GGA-PBEsol gives cubic HfO2 a cell volume (Z = 4) of 125.4 Å³ and a volume per atom of 10.45 Å³.